Mg11V5O16 [P4/mmm] / r²SCAN+U / E(lowest collinear) − E(spin spiral): 0.0 meV per magnetic atom / share of the cost of twisting the spins removed by exchange frustration: 0.00 % / angular deviation δθ from collinearity for the nearest twisted spin pair in the magnetic spiral: 0.00 deg / spin-spiral twist rate q: 0 ° per nm